Calculated properties

C1 Hf1 Ti1 (R3m); PBEsol; electrical resistivity at 300 K: 25.7 uOhm cm
La1 Zn3 (Cmcm); PBE; theoretical density: 6.76 g cm⁻³; ΔE vs. competing phases: 6 meV/atom; cohesive energy per atom: 2.23 eV/atom; Fermi-level density of states: 0.88 per eV per atom